{"formula": "Sc2Zr4Ge3C3", "sg": "C2/c", "xc": "r2SCAN", "energy above the convex hull [meV per atom]": 76, "cohesive energy per atom [eV/atom]": 6.32, "N(E_F) [per eV per atom]": 0.25, "Sommerfeld constant without mass enhancement [mJ/(mol K²)]": 7.1, "volumetric mass density [g/cm^3]": 5.89}
{"formula": "Cs2MnTe3", "sg": "Cmcm", "xc": "r2SCAN+rVV10", "energy above the convex hull [meV per atom]": 85, "cohesive energy per atom [eV/atom]": 2.98, "N(E_F) [per eV per atom]": 0.50, "Sommerfeld constant without mass enhancement [mJ/(mol K²)]": 7.08, "volumetric mass density [g/cm^3]": 4.77, "SOC-corrected formation energy [eV/atom]": -0.893}
{"formula": "Zr2Ti", "sg": "Cmcm", "xc": "r2SCAN", "energy above the convex hull [meV per atom]": 48, "cohesive energy per atom [eV/atom]": 5.31, "N(E_F) [per eV per atom]": 0.91, "Sommerfeld constant without mass enhancement [mJ/(mol K²)]": 6.42, "volumetric mass density [g/cm^3]": 5.93}
{"formula": "Ag2Pd5Sc", "sg": "I4/mmm", "xc": "r2SCAN", "energy above the convex hull [meV per atom]": 0.0, "cohesive energy per atom [eV/atom]": 4.26, "N(E_F) [per eV per atom]": 0.39, "Sommerfeld constant without mass enhancement [mJ/(mol K²)]": 7.36, "volumetric mass density [g/cm^3]": 10.36}
{"formula": "PtRh5Ta2", "sg": "Pbam", "xc": "r2SCAN", "energy above the convex hull [meV per atom]": 0.0, "cohesive energy per atom [eV/atom]": 6.79, "N(E_F) [per eV per atom]": 0.55, "Sommerfeld constant without mass enhancement [mJ/(mol K²)]": 10.32, "volumetric mass density [g/cm^3]": 15.24, "SOC-corrected formation energy [eV/atom]": -0.692}
{"formula": "AlCuPdZr", "sg": "F-43m", "xc": "r2SCAN", "energy above the convex hull [meV per atom]": 14, "cohesive energy per atom [eV/atom]": 4.94, "N(E_F) [per eV per atom]": 0.36, "Sommerfeld constant without mass enhancement [mJ/(mol K²)]": 3.44, "volumetric mass density [g/cm^3]": 7.57}
{"formula": "FeGe4La2Pt3", "sg": "P-4m2", "xc": "r2SCAN", "energy above the convex hull [meV per atom]": 28, "cohesive energy per atom [eV/atom]": 5.41, "N(E_F) [per eV per atom]": 0.44, "Sommerfeld constant without mass enhancement [mJ/(mol K²)]": 10.3, "volumetric mass density [g/cm^3]": 10.43, "SOC-corrected formation energy [eV/atom]": -0.891}
{"formula": "Au2Sc2Zn", "sg": "P4/mbm", "xc": "r2SCAN", "energy above the convex hull [meV per atom]": 73, "cohesive energy per atom [eV/atom]": 3.95, "N(E_F) [per eV per atom]": 0.80, "Sommerfeld constant without mass enhancement [mJ/(mol K²)]": 9.40, "volumetric mass density [g/cm^3]": 9.40, "SOC-corrected formation energy [eV/atom]": -0.708}
{"formula": "FeTe8Ti4", "sg": "C2/m", "xc": "r2SCAN+rVV10", "energy above the convex hull [meV per atom]": 41, "cohesive energy per atom [eV/atom]": 4.16, "N(E_F) [per eV per atom]": 0.45, "Sommerfeld constant without mass enhancement [mJ/(mol K²)]": 13.8, "volumetric mass density [g/cm^3]": 6.42, "SOC-corrected formation energy [eV/atom]": -0.721}
{"formula": "InSiZr4", "sg": "P4/mcc", "xc": "r2SCAN", "energy above the convex hull [meV per atom]": 63, "cohesive energy per atom [eV/atom]": 5.50, "N(E_F) [per eV per atom]": 0.81, "Sommerfeld constant without mass enhancement [mJ/(mol K²)]": 11.40, "volumetric mass density [g/cm^3]": 6.64}
{"formula": "AgAl3Sr", "sg": "I4mm", "xc": "r2SCAN", "energy above the convex hull [meV per atom]": 0.0, "cohesive energy per atom [eV/atom]": 3.39, "N(E_F) [per eV per atom]": 0.34, "Sommerfeld constant without mass enhancement [mJ/(mol K²)]": 4.00, "volumetric mass density [g/cm^3]": 4.21}
{"formula": "CoP2SrV", "sg": "I-4m2", "xc": "r2SCAN", "energy above the convex hull [meV per atom]": 91, "cohesive energy per atom [eV/atom]": 4.50, "N(E_F) [per eV per atom]": 0.66, "Sommerfeld constant without mass enhancement [mJ/(mol K²)]": 7.75, "volumetric mass density [g/cm^3]": 4.83}